1. Sr2Pd3AuZn4 (P-4m2): r²SCAN absorptive part of the interband relative permittivity at 3 eV 6.0, absorptive part of the interband relative permittivity at 5 eV 3.1
2. Sr2Ge3O8 (P21/c, monoclinic): r2SCAN shifted to the HSE06 gap n (E ∥ b, λ = 589 nm) 1.69, refractive index along a* (λ = 589 nm) 1.70, index of refraction for c-polarized light (589 nm) 1.75
3. SrSiO3 (P-1, triclinic), C at an interstitial site (C_i): r²SCAN (remark: with the framework broken) binding energy of an extra carbon atom to the host lattice -5.20 eV
4. RbScMgBr6 (P312, trigonal): MACE-MPA-0 (machine-learned potential) shear modulus (VRH average) 5.10 GPa, Young's modulus (Voigt–Reuss–Hill average) 13.23 GPa, stiffness matrix element C11 27.23 GPa, stiffness matrix element C12 10.18 GPa, stiffness matrix element C13 6.26 GPa, stiffness matrix element C33 10.62 GPa
5. Pm-3m YAg (110) on Im-3m tungsten (110), lattice match 3: r2SCAN+rVV10 ideal work of separation 3.20 J m-2, shortest distance across the interface 2.75 Å, ΔΦ (YAg relative to W) -1.58 eV
6. Cu2InF6 (C2/m, monoclinic): r²SCAN magnetization M 0.1 Bohr magnetons per atom
7. Hf4Ni2Ga5 (P2/m): r²SCAN absorption cross section per unit volume of a small sphere in water from 400 to 700 nm 12 μm²/μm³, absorption cross section per unit volume of a small sphere in water from 700 to 1350 nm 5.2 μm²/μm³
8. CaPd2Sb (R-3m, rhombohedral): revTPSS mean atomic volume 21 Å3/atom
9. Cu2ZnAsS4 (I-42m, tetragonal): r²SCAN bulk elastic modulus 76 GPa
10. Bi2W2O9 (Pbcn, orthorhombic): r²SCAN ΔHf -2.0 eV per atom
11. Ce4N2Te2Se (C2/m, monoclinic): r2SCAN+rVV10 total spin magnetic moment with spin-orbit coupling 3.81 μB per formula unit
12. TiWN (P4/nmm): SCAN calculated E_gap 0.0 eV